Computed values

r2SCAN predicts that monoclinic Ir2Zn5 (C2/c) has a states at the Fermi level of 0.20 per eV per atom.
r2SCAN predicts that tetragonal TaRhPdPt (I-4m2) has an absorption of a small sphere in water (400 to 700 nm) of 7.7 μm²/μm³ and an absorption of a small sphere in water (700 to 1350 nm) of 4.7 μm²/μm³.
HSE06 + spin-orbit coupling predicts that holes in rutile SnO2 (P42/mnm) has a Seebeck coefficient at 300 K (doping 1e+18 per cm³) of 538 μV/K, a Seebeck coefficient at 300 K (doping 1e+19 per cm³) of 341 μV/K, a Seebeck coefficient at 300 K (doping 1e+20 per cm³) of 162 μV/K and a Seebeck coefficient at 300 K (doping 1e+21 per cm³) of 52 μV/K.
r2SCAN with HSE06 band edges gives Cl on S's site in chalcopyrite AgAlS2 (I-42d) (in the growth that favours it most) a formation energy with Fermi level in mid gap of 0.97 eV.
r2SCAN gives tetragonal Y8MnFe4Sc2GaO24 (I41) (remark: the magnetic order is undecided) a net magnetic moment of 0.10 μB per atom.
r2SCAN gives K4CdZnSn2 (C2/m) (C2/m order with 33% unlike pairs) an energy relative to the C2/m order with 100% unlike pairs of 0.162 meV/atom.
r2SCAN+U gives Sr2Ca2Mn3TiO12 (Pm) an energy above hull of 34 meV/atom and a density of 5.03 g/cm³.
r2SCAN gives hydroxylborite (Mg3(BO3)(OH)3) a hole mass (in the ab plane) of 28 m_e and a hole mass (along c) of 48 m_e.